Simulation summary

1. CaCo2O4 in Fd-3m: PET-OMAD-S (machine-learned potential) unit cell volume (Z = 8) 586.5 Å³
2. La2TiAlSe6 in P4/mmm: MACE-MPA-0 (machine-learned potential) unit cell volume 240.6 Å³, number of formula units Z 1, volume per atom 24.06 Å³